Simulation summary

tetragonal TiCoNiCu (P4mm) / DFT-LDA / total spin moment per formula unit: 0.00 μB
orthorhombic RhCo₂Cu₂Al (Imm2) / r2SCAN meta-GGA (remark: another spin order may be lower) / total magnetic moment: 4.10 μB/formula unit
cubic Sc₃MgO (Pm3̄m) / r2SCAN meta-GGA / net magnetic moment: 0.00 μB/formula unit
elpasolite Rb₂NaCoF₆ / GGA-PBE (remark: other calculations of this phase find no net moment) / net magnetic moment: 4.0 μB/formula unit
cubic Nb₄Mn₄Ru₄Al₃Ga (P4̄3m) / OFR2 (remark: another spin order may be lower) / magnetic moment: 3.80 μB/formula unit
trigonal Na₂NiO₂ (P3̄m1) / HSE06 hybrid DFT (remark: another spin order may be lower) / magnetic moment: 1.66 μB/formula unit
tetragonal Co₅Ga₄Ge (P4/mmm) / r2SCAN meta-GGA / magnetic moment: 2.76 μB per formula unit
rhombohedral Cu₃AlO₆ (R3) / r2SCAN meta-GGA (remark: the magnetic order is undecided) / magnetic moment: 2.0 μB per formula unit
monoclinic Bi₂WO₇ (Pc) / r2SCAN+rVV10 / net moment: 0.00 μB/formula unit
orthorhombic V₆InSn (Pmma) / r2SCAN meta-GGA / magnetic moment per formula unit: 0.00 μB
monoclinic LiMg₆Zn₃Be₃ScS₁₄ (Pm) / r2SCAN meta-GGA / total spin moment: 0.00 μB/formula unit
hexagonal Sc₅B₈Bi₂ (P6̄m2) / r2SCAN+rVV10 / magnetic moment: 0.00 μB/formula unit
monoclinic Ti₃Ni₄Be₅ (C2/m) / r2SCAN meta-GGA / net moment per formula unit: 1.61 μB
hexagonal V₂WMoS₈ (P6̄m2) / rev-vdW-DF2 (remark: another spin order may be lower) / magnetic moment: 1.40 μB/formula unit
orthorhombic CsThAgPo₃ (Cmcm) / r2SCAN+rVV10 / magnetic moment: 0.00 μB per formula unit
monoclinic TeSe₂ (C2) / r2SCAN+rVV10 / total magnetic moment: 0.00 μB per formula unit
Tl3Fe2S4 (Pnma) / r2SCAN meta-GGA / total magnetic moment: 0.00 μB per formula unit
monoclinic Cr₅Mn (C2/m) / r2SCAN meta-GGA / total spin moment: 0.00 μB per formula unit
rhombohedral AgZn₄As₃ (R3̄m) / GGA-PBE / total magnetic moment: 0.00 μB/formula unit
orthorhombic CsEuHgSe₃ (Cmcm) / r2SCAN+rVV10 / total spin moment: 0.00 μB per formula unit
tetragonal TiAu₂ (I4/mmm) / BLYP (remark: in its own antiferromagnetic order) / total magnetic moment: 0.00 μB/formula unit
monoclinic Na₃Zn₂RhO₆ (C2/m) / r2SCAN meta-GGA / total magnetic moment per formula unit: 0.00 μB
cubic FeCo₃ (Pm3̄m) / r2SCAN meta-GGA / total spin moment per formula unit: 8.2 μB
trigonal Li₂Ca₂Sn₂Te₅ (P3̄m1) / r2SCAN meta-GGA / magnetic moment: 0.00 μB per formula unit